Simulation summary

Crystal	Space group	Functional	Result
Mg4Sb2O	I4/mmm	HSE06	calculated band gap 0.69 eV
Ca2Pd2ZnAl	Ibam	r2SCAN	resistivity times mean free path along worst axis 40.0 ×10⁻¹⁶ Ω m²